| Crystal | Space group | Case | Method | Wulff-averaged surface energy from slabs optimized by a machine learning interatomic potential without DFT relaxation [J m⁻²] | Surface area share of the dominant form in the equilibrium morphology (slabs relaxed by ML potential, not DFT) [%] | Flatness of the Wulff polyhedron based on surface slabs relaxed only with a machine-learned force field | Elongation of the Wulff construction from slabs optimized with a machine learning interatomic potential but not with DFT | Equilibrium morphology sphericity (slabs optimised by ML potential, not by DFT) | Proportion of the equilibrium habit covered by {001} faces, based on MLP-relaxed slabs without DFT re-relaxation [%] |
|---|---|---|---|---|---|---|---|---|---|
| AuCd5 | P-62m | face: (0 0 1) | a learned potential, on slabs that it relaxed and DFT didn't | 0.86 | 27 | 1 | 1.08 | 0.95 | 14.2 |